When BaHgO₂ (R3̄m, No. 166) is calculated with PET-OMAD-S (machine-learned potential), the cell volume (hexagonal axes, 12 atoms) is 281.7 Å³. We ran r2SCAN+U on GaTi₃O₈ (C2/m, No. 12) and found that its volume of the unit cell is 501.1 Å³ and its number of formula units Z is 4. When CaMnPdGe₂ (I4̄m2, No. 119) is calculated with DFT-r2SCAN, the unit cell volume (10 atoms) is 185.7 Å³. We ran DFT-r2SCAN on SnZn3S4 (P-43m) and found that its unit cell volume is 181.9 Å³, its number of atoms in the cell is 8 and its volume per atom is 22.74 Å³. When AgGaSnSe₄ (I4̄, No. 82) is calculated with r2SCAN+D3(BJ), the unit cell volume is 374.4 Å³ and the number of atoms in the cell is 14. When BiInSe₃ (P2₁/m, No. 11) is calculated with DFT-PBEsol, the cell volume V is 278.1 Å³ and the number of formula units Z is 2. We ran r2SCAN+rVV10 on Rb₂LiIrCl₆ (P3̄m1, No. 164) and found that its cell volume V is 244.7 Å³, its number of atoms in the cell is 10 and its volume per atom is 24.47 Å³. We ran DFT-r2SCAN on Sr₂Y₂O₅ (Pbam, No. 55) and found that its unit cell volume is 558.4 Å³, its number of formula units Z is 4 and its volume per atom is 15.51 Å³. When Pb₄CdSe₅ (R3̄m, No. 166) is calculated with GFN1-xTB (tight binding), the conventional cell volume (hexagonal axes) is 775.5 Å³, the number of atoms in the cell is 30 and the volume per atom is 25.85 Å³. We ran MACE-MPA-0 (machine-learned potential) on Sc₄BiTe₂Se (I4/mmm, No. 139) and found that its cell volume (16 atoms) is 395.5 Å³. When ordered GaTe₀.₅Se₀.₅ (P3m1, No. 156) is calculated with MACE-MPA-0+D3(BJ) (machine-learned potential), the cell volume V is 430.0 Å³ and the number of atoms in the cell is 16. When cubic GaAs is calculated with DFT-PBE, the volume of the unit cell is 189.7 Å³ and the number of atoms in the cell is 8. When Ca₄ZrO₆ (R3̄c, No. 167) is calculated with DFT-PBEsol, the volume of the conventional unit cell (hexagonal axes, 66 atoms) is 891.2 Å³. When Rb₃SeO₄H (P4̄3m, No. 215) is calculated with DFT (LDA), the unit cell volume (Z = 1) is 182.6 Å³ and the volume per atom is 20.29 Å³. We ran DFT-PBEsol on Ga5NSb4 (Imm2) and found that its volume of the conventional unit cell (20 atoms) is 484.6 Å³. We ran DFT-r2SCAN on GeSn2N4 (P21/m) and found that its cell volume is 213.0 Å³, its number of formula units Z is 2 and its volume per atom is 15.21 Å³. We ran DFT-PBEsol on Ag₂MnGeS₄ (I4̄, No. 82) and found that its volume of the unit cell is 337.5 Å³ and its number of atoms in the cell is 16. When Co6NiTa2Sn2 (P3m1) is calculated with DFT-r2SCAN, the volume of the conventional unit cell (11 atoms) is 149.3 Å³. When Cr₂Co₄Ta₂Si₇ (I4/mmm, No. 139) is calculated with DFT-PBE, the volume of the unit cell is 749.4 Å³, the number of atoms in the cell is 60 and the volume per atom is 12.49 Å³. When ZnGeAsP (I2₁2₁2₁, No. 24) is calculated with DFT-r2SCAN, the unit-cell volume is 339.2 Å³, the number of formula units Z is 4 and the volume per atom is 21.20 Å³. We ran PBE+D3(BJ) on paraguanajuatite (Bi₂Se₃) and found that its cell volume (hexagonal axes, Z = 3) is 422.9 Å³. When GeSb₂Se₅ (P1̄, No. 2) is calculated with r2SCAN+rVV10, the conventional cell volume (16 atoms) is 447.2 Å³. When WRu₃Ge₂ (P4/mmm, No. 123) is calculated with DFT-r2SCAN, the cell volume is 83.63 Å³ and the number of formula units Z is 1. We ran MACE-MPA-0 (machine-learned potential) on TiTaCAl (R3m, No. 160) and found that its conventional cell volume (hexagonal axes) is 173.6 Å³ and its number of atoms in the cell is 12.